Computed values

Ba2RhAu3Sn4 in P-4m2 / DFT-r2SCAN / per-atom electron population of the occupied Sn(5s) states 1.6 / barycentre of the filled part of the Sn 5s band referenced to the Fermi energy -7.41 eV / per-atom electron population of the occupied Sn(5p) states 3.0 / barycentre of the filled part of the Sn 5p band referenced to the Fermi energy -2.91 eV
CuAg5Ga4 in C2/m / DFT-r2SCAN / maximum ρλ over the transport axes 21.2 ×10⁻¹⁶ Ω m²
As2TeSe2 in R3m / r2SCAN+rVV10 / elastic shear modulus 22 GPa / Young's modulus 56 GPa
IrCu4Zn5 in P4/mmm / DFT-r2SCAN / 5d-projected local density of states at the Fermi level per eV per iridium atom 0.42 / 3d-projected local density of states at the Fermi level per eV per copper atom 0.068 / 3d-projected local density of states at the Fermi level per eV per zinc atom 0.010
Tb2CdGe2 in P4/mbm / DFT-r2SCAN / bulk modulus B 82 GPa
Sc4Zr3O12 in R3 / DFT-r2SCAN / elastic shear modulus 82 GPa / Young's modulus 215 GPa
rhombohedral PdCoO2(01-12) on monoclinic Y2GeO5(10-1) / r2SCAN+rVV10 (remark: this method failed a lab check: work of separation) / work of separation per unit area 1.29 J m-2
GeSbSe3 in R-3, -0.5% uniaxial strain along [1-100] / PET-OMat-S+D3(BJ) (machine-learned potential) / cell volume per atom 25.9 Å3/atom
PbO (lead(II) oxide) in Fmm2 / r2SCAN+rVV10 / electron effective mass parallel to the layers 0.37 m0 / conduction-band density-of-states effective mass 1.3 m0 / N_c at 300 K 3.9e+19 cm⁻³ / splitting between the lowest and second-lowest conduction bands 0.91 eV / hole effective mass 1.0 m0 / in-plane hole mass 2.4 m0
TlCuZrSe2S in Cmcm / DFT-r2SCAN / d_NN(Cu–S) 2.32 Å / d_NN(Cu–Se) 2.41 Å / d_NN(Zr–S) 2.61 Å / d_NN(Tl–S) 3.26 Å
ScMnRh2 in P4/mmm, Ti_Sc defect, 1 in 8 / DFT-r2SCAN / a 4.373 Å / unit-cell edge length c 3.151 Å / mean dopant–neighbour distance over the 8 closest atoms 2.635 Å / relative change in volume per atom -0.667 %
IrSiS in P21/c, F on S's site, in the growth that favours it most / r2SCAN with HSE06 band edges (remark: further charges may be stable) / formation energy ΔE_f with the Fermi level at the center of the bandgap 2.29 eV